At the r2SCANh level, Ag2HgGeS2Se2 (C2) shows a computed electronic band gap of 0.89 eV.

According to DFT (r2SCAN), Mg3ZnGa (C2/m) has a computed electronic band gap of 0.00 eV.

According to hybrid DFT (HSE06), Rb<sub>3</sub>TlOs<sub>2</sub>O<sub>8</sub> (#164) has a computed electronic band gap of 2.36 eV.

At the rVV10+SOC level, SrAsH (#11) (+1.6% biaxial strain parallel to (010)) shows a computed electronic band gap of 0.40 eV.

According to DFT-LDA, YAsO<sub>2</sub>F<sub>2</sub> (#115) has a computed electronic band gap of 0.52 eV.

According to optB86b-vdW, FeSnSi<sub>2</sub> (#63) has a computed electronic band gap of 0.00 eV.